Simulation summary

At the HSE06 hybrid DFT level, ordered K<sub>1.5</sub>Li<sub>0.5</sub>PaSe<sub>3</sub> [C2/m] shows a calculated direct gap E<sub>g</sub>^dir of 2.36 eV.

At the PET-OMat-S (machine-learned potential) level, Bi substituting for Te (site 1 of 4) in a sheet of SnGeSb4Te8 (1 in 16) shows an energy of substitution of 1.09 eV.

According to r2SCAN meta-GGA, antimony impurity on the Si site at a graded Si(111)/SiO<sub>2</sub> interface (0.65×10¹⁴ per cm²) (remark: a nearly equal site gives another shift; includes band bending; an idealized interface; this method failed its lab check) has an upward shift of the SiO<sub>2</sub> band edges relative to silicon caused by the dopant of -0.47 eV.

At the RS-DDH level, B5 N4 Sb1 [I-4] shows a calculated bandgap of 3.58 eV.

As measured, PbTe (Fm-3m) has a bulk modulus of 41.3 GPa (cubic, from elastic constants). According to r2SCAN meta-GGA, rock-salt PbTe [Fm-3m] has a bulk modulus B<sub>0</sub> of 42 GPa.

At the PBEsol+DMFT at 600 K with a fixed double counting, paramagnetic level, V7Mn8Si [Pm-3m] (double counting: fixed, bands: pbesol, kelvin: 600) shows a DMFT bandgap E<sub>g</sub> in the PM phase of 0.0 eV, a DMFT mass enhancement of 1.45, a DMFT electronic specific heat coefficient per formula unit of 44.3 mJ/(mol K²), a largest long-lived local moment along one axis in paramagnetic DMFT of 0.30 Bohr magnetons and a maximum instantaneous local moment along a single axis (DMFT) of 2.02 Bohr magnetons.

At the r2SCAN meta-GGA level, ordered Hf<sub>3</sub>In<sub>0.5</sub>Al<sub>0.5</sub> [P4/mmm] shows a product of resistivity and electron mean free path along the least favourable axis of 17.9 ×10⁻¹⁶ Ω m².

According to r²SCAN+rVV10, Na2 Pd1 Te2 [Cmc2<sub>1</sub>] has an energy spacing of the two uppermost valence bands of 0.02 eV.

At the r2SCAN meta-GGA level, Ag1 La8 Rh5 [I-4] shows a ħω_p of 1.48 eV, a Fermi-surface rms average of v<sub>F</sub> of 3.15 ×10⁵ m/s, a ρλ of 78.7 ×10⁻¹⁶ Ω m², a minimum plasma energy ħω_p of 1.36 eV, a max. plasma freq. of 1.54 eV and a resistivity–mean free path product along the best axis of 76.5 ×10⁻¹⁶ Ω m².

At the evGW@r²SCAN level, Be2HgSSe2 [Cmc21] shows a calculated bandgap of 3.43 eV.

According to r²SCAN+rVV10 with HSE06 band edges, monolayer PtSe2 on RuAl(110) (remark: the sheet didn't stay whole; this method failed a lab check: a barrier's change between two contacts, against spectra) has an n-type Schottky barrier height of 1.118 eV and a p-type Schottky barrier height of 0.623 eV.

At the r²SCAN+rVV10 level, C6H16N2O6 [P21] shows a stiffness coefficient c<sub>11</sub> of 25.0 GPa, a stiffness coefficient c<sub>12</sub> of 20.1 GPa, a stiffness coefficient c<sub>13</sub> of 16.4 GPa, a stiffness coefficient c<sub>22</sub> of 36.4 GPa, a stiffness coefficient c<sub>23</sub> of 16.1 GPa and a stiffness coefficient c<sub>33</sub> of 36.5 GPa.

At the MACE-MPA-0 (machine-learned potential) level, the point defect Ge<sub>Ti</sub><sup>×</sup> (site 1 of 3) in Ge1 O8 Ti3 [P2] (24-atom cell, from the pure elements) shows a formation energy of 4.36 eV.

At the r²SCAN+rVV10 level, Cs2 Cu2 I6 Sr1 [C2/m] shows an average Bader volume of Cs of 43.3 Å³, an average Bader volume of Sr of 20.1 Å³, an average Bader volume of Cu of 17.2 Å³ and an average Bader volume of I of 53.2 Å³.

At the r2SCAN meta-GGA level, Cu3 Ga4 Mg1 Y2 [P-4m2] shows a ħω_p of 5.47 eV, a Fermi-surface rms average of v<sub>F</sub> of 6.58 ×10⁵ m/s, a ρλ of 11.4 ×10⁻¹⁶ Ω m², a minimum plasma energy ħω_p of 4.54 eV, a max. plasma freq. of 5.88 eV and a resistivity–mean free path product along the best axis of 9.83 ×10⁻¹⁶ Ω m².

According to r2SCAN meta-GGA, Fe1 Pt6 Ti1 [P4/mmm] has a stiffness coefficient c<sub>11</sub> of 359 GPa, a stiffness coefficient c<sub>12</sub> of 202 GPa, a stiffness coefficient c<sub>13</sub> of 202 GPa, a stiffness coefficient c<sub>33</sub> of 357 GPa, a stiffness coefficient c<sub>44</sub> of 129 GPa and a stiffness coefficient c<sub>66</sub> of 131 GPa.